{"formula": "Ta₂NiIr", "sg": "P4/mmm", "xc": "r²SCAN", "ε_2^inter(0.5 eV)": 57, "ε_2^inter(0.75 eV)": 38, "ε_2^inter(1 eV)": 30, "ε_2^inter(1.25 eV)": 29, "ε_2^inter(1.5 eV)": 28, "ε_2^inter(2 eV)": 31}
{"formula": "Hf4Ni3As8", "sg": "P-4m2", "xc": "r²SCAN", "ε_2^inter(0.5 eV)": 80, "ε_2^inter(0.75 eV)": 47, "ε_2^inter(1 eV)": 41, "ε_2^inter(1.25 eV)": 38, "ε_2^inter(1.5 eV)": 27, "ε_2^inter(2 eV)": 21}
{"formula": "Nb₂VPt", "sg": "P4₂/mmc", "xc": "r²SCAN", "ε_2^inter(3 eV)": 18, "ε_2^inter(5 eV)": 12}
{"formula": "Zr3Pt", "sg": "Pm-3n", "xc": "r²SCAN", "ε_2^inter(0.5 eV)": 101, "ε_2^inter(0.75 eV)": 66, "ε_2^inter(1 eV)": 38, "ε_2^inter(1.25 eV)": 45, "ε_2^inter(1.5 eV)": 34, "ε_2^inter(2 eV)": 30}
{"formula": "Rh₅CuGa₄", "sg": "P4/mmm", "xc": "r²SCAN", "ε_2^inter(3 eV)": 13, "ε_2^inter(5 eV)": 4.9}
{"formula": "Ta4NiSi", "sg": "I422", "xc": "r²SCAN", "ε_2^inter(0.5 eV)": 65, "ε_2^inter(0.75 eV)": 61, "ε_2^inter(1 eV)": 42, "ε_2^inter(1.25 eV)": 38, "ε_2^inter(1.5 eV)": 28, "ε_2^inter(2 eV)": 18}
{"formula": "ZrNiAuAl", "sg": "P6̄m2", "xc": "r²SCAN", "ε_2^inter(0.5 eV)": 18, "ε_2^inter(0.75 eV)": 25, "ε_2^inter(1 eV)": 32, "ε_2^inter(1.25 eV)": 19, "ε_2^inter(1.5 eV)": 15, "ε_2^inter(2 eV)": 16}
{"formula": "Hf₅Ru₄Al", "sg": "P4/mmm", "xc": "r²SCAN", "ε_2^inter(0.5 eV)": 67, "ε_2^inter(0.75 eV)": 41, "ε_2^inter(1 eV)": 31, "ε_2^inter(1.25 eV)": 25, "ε_2^inter(1.5 eV)": 23, "ε_2^inter(2 eV)": 23}
{"formula": "Ca3Au4Bi", "sg": "R-3m", "xc": "r²SCAN", "ε_2^inter(0.5 eV)": 43, "ε_2^inter(0.75 eV)": 48, "ε_2^inter(1 eV)": 50, "ε_2^inter(1.25 eV)": 37, "ε_2^inter(1.5 eV)": 23, "ε_2^inter(2 eV)": 21}
{"formula": "Ca₄Bi₃", "sg": "I4̄3d", "xc": "r²SCAN+rVV10", "ε_2^inter(0.5 eV)": 43, "ε_2^inter(0.75 eV)": 16, "ε_2^inter(1 eV)": 5.2, "ε_2^inter(1.25 eV)": 5.4, "ε_2^inter(1.5 eV)": 3.3, "ε_2^inter(2 eV)": 1.9}
{"formula": "TiFe₃Rh₄", "sg": "P4/mmm", "xc": "r²SCAN", "ε_2^inter(0.5 eV)": 31, "ε_2^inter(0.75 eV)": 28, "ε_2^inter(1 eV)": 28, "ε_2^inter(1.25 eV)": 26, "ε_2^inter(1.5 eV)": 29, "ε_2^inter(2 eV)": 41}
{"formula": "CaHgSn", "sg": "P6₃mc", "xc": "r²SCAN", "ε_2^inter(3 eV)": 14, "ε_2^inter(5 eV)": 4.7}
{"formula": "CaPdZn₂Ga", "sg": "Imm2", "xc": "r²SCAN", "ε_2^inter(3 eV)": 4.5, "ε_2^inter(5 eV)": 5.7}
{"formula": "UB₄ (uranium tetraboride)", "sg": "P4/mbm", "xc": "r²SCAN", "ε_2^inter(0.5 eV)": 33, "ε_2^inter(0.75 eV)": 52, "ε_2^inter(1 eV)": 45, "ε_2^inter(1.25 eV)": 38, "ε_2^inter(1.5 eV)": 27, "ε_2^inter(2 eV)": 17}
{"formula": "Ti₄NbIr₅", "sg": "P4/mmm", "xc": "r²SCAN", "ε_2^inter(3 eV)": 24, "ε_2^inter(5 eV)": 15}
{"formula": "Y₂FeCo₃", "sg": "P6₃/mmc", "xc": "r²SCAN", "ε_2^inter(3 eV)": 15, "ε_2^inter(5 eV)": 7.0}